{"formula": "AlB2-type VB₂", "xc": "r²SCAN", "bulk modulus K [GPa]": 297, "expt.": "bulk modulus 286 GPa"}
{"formula": "LaMg₄Ge₂ (lanthanum magnesium germanide)", "sg": "P4₂/mnm, #136", "xc": "r²SCAN", "bare Drude plasma energy [eV]": 3.93, "smallest principal value of unscreened ħω_p [eV]": 3.66, "lowest volume plasmon energy E_p [eV]": 13.11, "−ε_1/ε_2 at 633 nm": 0.04, "fraction of incident sunlight absorbed by an opaque specimen [%]": 42, "visible transmittance T_vis at a film thickness of 10 nm [%]": 23}
{"formula": "TlBiSnTe3", "sg": "P21/m", "xc": "r2SCAN+rVV10", "EFG V_zz (Sn) [×10²¹ V/m²]": -9.89, "η_Q(Sn)": 0.86}
{"formula": "Tm₆ReO₁₂ (thulium rhenium oxide)", "sg": "R-3, #148", "xc": "r²SCAN", "ρ [g/cm^3]": 9.52, "energy relative to competing phases [meV per atom]": -11}